Calculated properties

Q: What does HISS give for La2AuGe (Amm2) (remark: without LO-TO splitting)?
A: The ω_max(Γ) is 148 cm^-1.

Task: estimate the PBEsol result for GaAl3As2PSb (Pm, no. 6) (+1% biaxial strain parallel to (001)) (remark: without LO-TO splitting).
Answer: ω_max(Γ) 401 cm^-1

Task: estimate the r²SCAN result for Ca4Ru6O19 (I23, no. 197) (remark: without LO-TO splitting).
Answer: ω_max(Γ) 720 cm^-1

Task: estimate the SevenNet-l3i5 (machine-learned potential) result for Rb2BaSrSb2 (P-4m2, no. 115) (remark: without LO-TO splitting).
Answer: ω_max(Γ) 82 cm^-1

Q: What does PET-OMat-S (machine-learned potential) give for Fe3GaAl2 (P4/mmm, no. 123) ((001) in-plane biaxial strain of -3.6%, no out-of-plane cell relaxation) (remark: without LO-TO splitting)?
A: The ω_max(Γ) is 376 cm^-1.

Q: What does r²SCAN give for gamma-lithium iodate (remark: without LO-TO splitting)?
A: The ω_max(Γ) is 860 cm^-1.
Experimentally, LiIO3 (P63) has a highest zone-centre phonon of 848 cm⁻¹ (single crystal, E1 polar mode, Raman).

Q: What does PBEsol give for Na2Ga2OSe3 (C2, no. 5) (remark: without LO-TO splitting)?
A: The ω_max(Γ) is 602 cm^-1.

Task: estimate the PBEsol result for La2Ir2Zn (Immm, no. 71) (remark: without LO-TO splitting).
Answer: ω_max(Γ) 213 cm^-1

Q: What does PBEsol give for CaLuNi2As2 (P-3m1, no. 164) (remark: without LO-TO splitting)?
A: The ω_max(Γ) is 287 cm^-1.

Task: estimate the PET-MAD-S 1.6+D3(BJ) (machine-learned potential) result for NaLi2Zr3Rh3Sn3 (Imm2, no. 44) (remark: without LO-TO splitting).
Answer: ω_max(Γ) 375 cm^-1

Q: What does MACE-MPA-0 (machine-learned potential) give for Au3Ag2 (C2/m, no. 12) (at 2 gigapascals) (remark: without LO-TO splitting)?
A: The ω_max(Γ) is 142 cm^-1.

Task: estimate the SevenNet-0 (machine-learned potential) result for Sc4Ni2GaGe4 (C2/m, no. 12) (remark: without LO-TO splitting).
Answer: ω_max(Γ) 238 cm^-1